| Crystal | Symmetry | Method | Remark | Result |
|---|---|---|---|---|
| Li3NiOF3 | P4/mmm | HSE | - | conventional cell volume (8 atoms) 67.84 Å³; volume per atom 8.480 Å³ |
| PuTe2 | P4/nmm | GGA-PBEsol | - | conventional cell volume (Z = 2) 166.0 Å³ |
| Ba2La2Cr4O11 | Cmmm | PBE+U | - | unit-cell volume (38 atoms) 502.0 Å³; volume per atom 13.21 Å³ |
| CaAu2SiSe4 | I222, orthorhombic | GGA-PBEsol | doubtful: it relaxed to a cell whose proportions differ from the given one's by over 8% | cell volume 396.5 Å³; number of formula units Z 2 |
| T′-phase neodymium cuprate | - | HSE | - | unit cell volume 190.8 Å³; number of atoms in the cell 14; volume per atom 13.63 Å³ |
| LiSr4B3N6 | Im-3m, cubic | r²SCAN | - | conventional cell volume (28 atoms) 412.7 Å³ |
| RbK3N4F2 | Cm, monoclinic | r²SCAN | - | cell volume V 381.9 Å³; number of atoms in the cell 20 |
| La2Bi4O8BrCl | I4/mmm, tetragonal | MACE-MPA-0 (machine-learned potential) | - | conventional cell volume 601.2 Å³; number of formula units Z 2 |
| Ti2Pd9Cu | P4/mmm, tetragonal | r²SCAN | - | unit cell volume 175.2 Å³; number of atoms in the cell 12; volume per atom 14.60 Å³ |
| indium(III) antimonide | - | PET-OMAD-S (machine-learned potential) | - | conventional cell volume (Z = 4) 276.8 Å³; volume per atom 34.60 Å³ |
| Hf2TiN | Cmmm, orthorhombic | optB88-vdW | - | cell volume 131.6 Å³; number of atoms in the cell 8 |
| Tb4Bi3 | I-43d | r2SCAN+rVV10 | - | cell volume V (28 atoms) 821.0 Å³ |